Simulation summary

Formula  Symmetry  Case  Theory  Remark  Result
Zr3Mn2Ga6  Pmmn  (011) surface  r²SCAN  on the Mn side of (011), next to Mn  dissociation barrier of adsorbed NH3 (r2SCAN) 0.75 eV; DFT-r2SCAN energy of side-by-side NH3 dissociation products -2.02 eV; r²SCAN transition state energy for dissociative chemisorption of NH3 -0.269 eV
Ti5Te4  I4/m, No. 87  (110)-oriented surface  r²SCAN  on (110), N next to Ti, H to Te and Ti  dissociation barrier of adsorbed NH3 (r2SCAN) 2.08 eV; dissociative adsorption barrier of gas-phase NH3 (r2SCAN) 1.01 eV; r²SCAN transition state energy for dissociative chemisorption of NH3 1.011 eV
Dy3Cu4Sn4  Immm, No. 71  (011)-oriented surface  r²SCAN  on (011), N next to Dy, H to Dy and Sn  dissociation barrier of adsorbed NH3 (r2SCAN) 1.24 eV; dissociative adsorption barrier of gas-phase NH3 (r2SCAN) 0.04 eV; DFT-r2SCAN energy of side-by-side NH3 dissociation products -0.41 eV; r²SCAN transition state energy for dissociative chemisorption of NH3 0.04 eV